| Compound | Space group | Functional | Result |
|---|---|---|---|
| Sn₂NpTl₃Te₆ | C2/m | r2SCAN+rVV10 | energy above the hull (EAH) 34 meV/atom; cohesive energy of the solid 3.34 eV atom⁻¹; total DOS at the Fermi energy 0.59 per eV per atom; bare electronic specific heat coefficient γ 16.7 mJ/(mol K²); ρ 7.53 g/cm3; E_form (SOC) -0.476 eV atom⁻¹ |
| ZnGeSe₂ | P3m1 | r2SCAN+rVV10 | isochoric molar heat capacity at 50 K 39.2 J/(mol K); isochoric molar heat capacity at 100 K 72.0 J/(mol K); isochoric molar heat capacity at 200 K 91.2 J/(mol K); isochoric molar heat capacity at 298 K 95.6 J/(mol K); isochoric molar heat capacity at 600 K 98.8 J/(mol K); isochoric molar heat capacity at 1000 K 99.2 J/(mol K) |